{"compound": "AlGaIn4Sb6", "space_group": "Pm, no. 6", "method": "DFT-PBE", "unit cell volume [Å³]": 411.4, "number of formula units Z": 1}
{"compound": "Ir4NiSi10", "space_group": "I4/m, no. 87", "method": "MACE-MPA-0 (machine-learned potential)", "unit cell volume [Å³]": 456.5, "number of formula units Z": 2}
{"compound": "I4Si", "space_group": "Pa-3, no. 205", "method": "LAK", "unit cell volume [Å³]": 1782, "number of formula units Z": 8}
{"compound": "C6HfSi5", "space_group": "R3, no. 146", "method": "GFN1-xTB (tight binding)", "unit cell volume (hexagonal axes) [Å³]": 433.6, "number of formula units Z": 3}
{"compound": "F3In6O9Tl", "space_group": "P1, no. 1", "method": "DFT-r2SCAN", "unit cell volume (Z = 1) [Å³]": 244.9}
{"compound": "Bi2CsS4Tl", "space_group": "P2/m, no. 10", "method": "DFT-r2SCAN", "unit cell volume [Å³]": 232.8, "number of formula units Z": 1, "volume per atom [Å³]": 29.10}
{"compound": "Ba3PbO5", "space_group": "P-43m", "method": "DFT-HSE06", "unit cell volume (Z = 1) [Å³]": 190.6, "volume per atom [Å³]": 21.18}
{"compound": "InLiO6Sn2", "space_group": "R3, no. 146", "method": "DFT-r2SCAN", "unit cell volume (hexagonal axes) [Å³]": 350.4, "number of atoms in the cell": 30}
{"compound": "GeLi4O6Si", "space_group": "Cm, no. 8", "method": "rigid-ion Morse (force field)", "unit cell volume [Å³]": 252.8, "number of formula units Z": 2, "volume per atom [Å³]": 10.53}
{"compound": "PtCo3", "space_group": "Fmmm", "method": "EAM (force field)", "unit cell volume (16 atoms) [Å³]": 189.9}
{"compound": "beta-GaSe", "method": "PET-OMat-S+D3(BJ) (machine-learned potential)", "unit cell volume [Å³]": 196.6, "number of formula units Z": 4, "volume per atom [Å³]": 24.58}
{"compound": "O5PdRaSr2", "space_group": "Immm, no. 71", "method": "PET-MAD-S 1.6 (machine-learned potential)", "unit cell volume (18 atoms) [Å³]": 280.9}
{"compound": "InSb2S4F", "space_group": "C2/m", "method": "SevenNet-0+D3(BJ) (machine-learned potential)", "unit cell volume [Å³]": 703.6, "number of atoms in the cell": 32, "volume per atom [Å³]": 21.99}
{"compound": "ZnAs2", "space_group": "Pna21", "method": "r²SCANh", "unit cell volume [Å³]": 279.2, "number of atoms in the cell": 12}
{"compound": "Cu3GaZn4", "space_group": "P-6m2, no. 187", "method": "DFT-r2SCAN", "unit cell volume (8 atoms) [Å³]": 104.1}
{"compound": "α-Co2O4Si", "method": "DFT-r2SCAN", "unit cell volume [Å³]": 292.6, "number of atoms in the cell": 28}
{"compound": "MoNiPt2", "space_group": "P4/mmm, no. 123", "method": "SOGGA", "unit cell volume [Å³]": 55.30, "number of formula units Z": 1}
{"compound": "NaSrGeNbO6", "space_group": "F-43m", "method": "MACE-MPA-0 (machine-learned potential)", "unit cell volume (40 atoms) [Å³]": 479.6, "volume per atom [Å³]": 11.99}
{"compound": "ordered Sn0.5Si0.25Ge0.25O2", "space_group": "Immm, no. 71", "method": "DFT-r2SCAN", "unit cell volume (24 atoms) [Å³]": 247.1, "volume per atom [Å³]": 10.30}
{"compound": "AlBC", "space_group": "P-6m2, no. 187", "method": "DFT-r2SCAN", "unit cell volume [Å³]": 28.61, "number of formula units Z": 1}
{"compound": "BiO2", "space_group": "I4_1/amd, no. 141", "method": "r²SCAN+rVV10", "unit cell volume (12 atoms) [Å³]": 209.5}
{"compound": "TaCu", "space_group": "Pm-3m", "method": "DFT-r2SCAN", "unit cell volume (2 atoms) [Å³]": 29.70, "volume per atom [Å³]": 14.85}
{"compound": "Mo3Ta3W2", "space_group": "Immm, no. 71", "method": "EAM (force field)", "unit cell volume (16 atoms) [Å³]": 264.1}
{"compound": "CrFeTe2", "space_group": "Imm2, no. 44", "method": "PET-OMat-S (machine-learned potential)", "unit cell volume [Å³]": 335.6, "number of atoms in the cell": 16}